Computed values

## HgZrTeO6 in P312, temperature: 300
Boltzmann equation in PET-OMAD (on a structure that the potential relaxed and DFT didn't) results
directionally averaged lattice contribution to the thermal conductivity at 300 K (MLFF + BTE): 2.20 W/mK
MLIP-BTE lattice thermal conductivity κL in the best-conducting direction at 300 K: 2.40 W/mK
κL along the lowest-κ direction at 300 K (MLIP, BTE): 1.90 W/mK
lattice thermal conductivity anisotropy ratio κ_max/κ_min at 300 K (BTE, machine-learned potential): 1.27
Tr(κL)/3 of the isotope-pure crystal at 300 K from the phonon Boltzmann equation with an ML interatomic potential: 2.20 W/mK
average phonon linewidth-to-frequency ratio at 300 K from the Boltzmann transport equation with a machine-learned interatomic potential: 2.6 %